With r2SCAN+rVV10, we obtain for AlBiTeO6 [P312] a net moment of 0.00 μB/formula unit.
Calculations on ZrNiO3 [R-3] with M06-SX (remark: other calculations of this phase find no net moment) yield a net moment of 2.0 μB/formula unit.
Calculations on Ga7Pt4Tb3 [C2/m] with DFT-r2SCAN (remark: 4f moments left out) yield a net moment of 0.00 μB/formula unit.
Calculations on FeCo2Ni9 [P4/mmm] with DFT-r2SCAN yield a net moment of 13.66 μB/formula unit.
Calculations on T′-CuNd2O4 with LAK (remark: in its own antiferromagnetic order; 4f moments left out) yield a net moment of 0.00 μB/formula unit.
Calculations on RhGeTe [P21/c] with r2SCAN+rVV10 yield a net moment of 0.00 μB/formula unit.
With r2SCAN+U, we obtain for rutile NiF2 [P42/mnm] (remark: in its own antiferromagnetic order) a net moment of 0.00 μB/formula unit.
With DFT-r2SCAN, we obtain for Bi2GdO4Cl [P4/mmm] a net moment of 0.00 μB/formula unit.
Calculations on InCo2Zr6 [Immm] with DFT-r2SCAN yield a net moment of 0.00 μB/formula unit.
Calculations on Heusler Ru2MnSi [Fm-3m] with PBE0 (remark: in its own antiferromagnetic order) yield a net moment of 0.00 μB/formula unit.
Calculations on GaNi2Y2 [Immm] with DFT-r2SCAN yield a net moment of 0.00 μB/formula unit.
With DFT-HSE06, we obtain for PdCs2F5 [P4/mmm] a net moment of 0.00 μB/formula unit.
Calculations on Ti2CaO4 [Pmmn] with r2SCAN+U yield a net moment of 0.00 μB/formula unit.
Calculations on Pt2NiAg [R-3m] with DFT-r2SCAN (remark: other calculations of this phase find no net moment) yield a net moment of 1.51 μB/formula unit.
Calculations on MoInO4 [Cmmm] with DFT-PBEsol yield a net moment of 1.00 μB/formula unit.
With DFT-r2SCAN, we obtain for BAsO3 [R3] a net moment of 0.00 μB/formula unit.